r2SCAN+rVV10 run on zinc-blende CdSe (space group F-43m) finished: max. AOFM for longitudinal acoustic waves = 13.82 10⁻¹⁵ s³/kg, Brillouin figure (n⁷p²/ρv)_max = 20.9 10⁻⁹ m² s/kg, orientation-averaged dn/dp = -6.77 10⁻³ per GPa, highest photoelastic stress coefficient = 32.5 per TPa
r2SCAN+rVV10 run on defect chalcopyrite cadmium gallium telluride finished: max. AOFM for longitudinal acoustic waves = 39.14 10⁻¹⁵ s³/kg, Brillouin figure (n⁷p²/ρv)_max = 1062 10⁻⁹ m² s/kg, orientation-averaged dn/dp = 29.41 10⁻³ per GPa, highest photoelastic stress coefficient = 48.2 per TPa